First-principles data

LAK predicts that Hf1 In2 Mn1 S6 Ti1 (space group C2) (remark: doubtful: it includes the strain energy of another functional's geometry) has a ΔE_mix vs. C2/m In2MnHf2S6 and C2/m In2MnTi2S6 of 3.500 meV atom⁻¹.